Calculated properties

orthorhombic europium iodide EuI₂ [Pnma, orthorhombic] by r2SCAN+rVV10 -> ω_max 129 cm⁻¹, highest LO phonon frequency at Γ 129 cm⁻¹, ⟨ω_ph⟩ 75 cm⁻¹, equivalent Debye temperature for the first phonon frequency moment 144 K, largest frequency gap in the phonon band structure 0 cm⁻¹, ZPE 14.0 meV/atom
tetragonal yttrium ruthenium gallium carbide YRu₂Ga₂C [P4/mmm, tetragonal] by DFT-LDA -> cell volume per atom 15 Å³ per atom
cubic zinc selenide ZnSe [F4̄3m, cubic], Ru diffusing interstitially, zinc-blende, q = 0, unpaired electrons: 2 by HSE06 hybrid DFT -> E_mig for 3D diffusion 0.86 eV
orthorhombic lead lutetium copper sulfide PbLuCuS₃ [Cmcm, orthorhombic] by r2SCAN meta-GGA -> electron effective mass along the a axis 0.42 m_0, electron effective mass along the b axis 0.63 m_0, c-axis electron effective mass 0.89 m_0